crystal; symmetry; functional; volume of the unit cell (12 atoms) [Å³]
aluminum arsenate (AlAsO4); I-4; vdW-DF-C09; 178.2